Calculated properties

Formula & Space group & Theory & Cell volume (Z = 6) [Å³] \\
\hline
TiNiAl$_{6}$ & C2 & DFT-HSE06 & 713.9 \\